{"formula": "Ca2Ga2O5", "sg": "Pbca", "xc": "HSE06 hybrid DFT", "net magnetization [μB per atom]": 0.00}
{"formula": "SrCrTi(PO4)3", "sg": "R3c", "xc": "r2SCAN+U", "net magnetization [μB per atom]": 0.00}
{"formula": "Be₂NiSiSe₄", "sg": "I4̄", "xc": "r2SCAN meta-GGA", "net magnetization [μB per atom]": 0.00}
{"formula": "VPd₂Ag", "sg": "P4/mmm", "xc": "r2SCAN meta-GGA", "net magnetization [μB per atom]": 0.00}